Computed values

We ran r²SCAN+rVV10 on RbBiZrS4 in Pnma and found that its total magnetic moment per formula unit is 0.00 μ_B.
When Mg4Ni2PtO8 in #139 is calculated with r²SCAN+U, the net magnetic moment is 0.00 μB per formula unit.
We ran HSE06 on KNa3O2 in #122 and found that its net moment per formula unit is 0.00 μB.
We ran LDA on Fe5As in Cmmm and found that its magnetic moment is 9.82 μB/formula unit.
When CaNi2Al in #194 is calculated with r²SCAN, the magnetic moment is 0.00 μB/formula unit.
When Y2Te5O13 in #2 is calculated with r²SCAN+rVV10, the net moment per formula unit is 0.00 μB.
We ran r²SCAN on NbPd2 in Immm and found that its magnetic moment is 0.00 μB/formula unit.
We ran MS2 on CoP in Pnma and found that its net magnetic moment is 0.29 μB/formula unit.